DFT results

formula  symmetry  theory  result
Fe5O3F7  C2  r²SCAN+U  Bader volume averaged over Fe sites 8.5 Å^3; Bader volume averaged over O sites 13.7 Å^3; Bader volume averaged over F sites 12.6 Å^3
Tl<sub>5</sub>NpS<sub>4</sub>  C2/m, monoclinic  r²SCAN+rVV10  Bader volume averaged over Tl sites 31.2 Å^3; Bader volume averaged over Np sites 20.6 Å^3; Bader volume averaged over S sites 27.7 Å^3